Calculated properties

1. orthorhombic Ba2HfMnSe5 (space group Cmc21): r2SCAN+rVV10 elastic constant C11 91.4 GPa, elastic constant C12 26.5 GPa, elastic constant C13 33.2 GPa, elastic constant C22 56.4 GPa, elastic constant C23 31.8 GPa, elastic constant C33 62.0 GPa
2. orthorhombic BMgY (space group Cmcm): r2SCAN elastic constant C11 123 GPa, elastic constant C12 48.5 GPa, elastic constant C13 15.6 GPa, elastic constant C22 57.7 GPa, elastic constant C23 32.3 GPa, elastic constant C33 193 GPa